Simulation summary

crystal, space group, case, theory, lowest direct exciton binding energy [eV], first bright exciton energy E_X [eV]
RhTeBr, #156, "two-dimensional (2D) nanosheet, 2L", G0W0+BSE, 0.378, 1.551